According to r²SCAN, Nb3GaSi5 [C2] has a net magnetic moment of 0.00 μB/formula unit. According to r²SCAN, SrCaZn2O2Te2 [P3m1] has a net magnetic moment of 0.00 μB per formula unit. According to GGA-PBEsol, ZnCo [Pm-3m] has a magnetic moment of 0.61 μB/formula unit. According to BEEF-vdW, Co4Pt4NiRh5 [Pm] (remark: another spin order may be lower) has a net magnetic moment per formula unit of 10.61 μB. According to r²SCAN, cubic SRO [Pm-3m] (remark: not the ground state; doubtful) has a total magnetic moment per formula unit of 2.21 μB. According to GGA-PBEsol, CeMoO4Cl [Pc] (remark: in its own antiferromagnetic order) has a total magnetic moment per formula unit of 0.00 μB. At the r2SCAN+SOC level, UAu2Ge2 [I4/mmm] (remark: not the ground state) shows a magnetic moment of 2.77 μB/formula unit. At the HSE06 level, MnAu3Al [P21/m] (remark: other calculations of this phase find no net moment) shows a total spin moment per formula unit of 4.46 μB.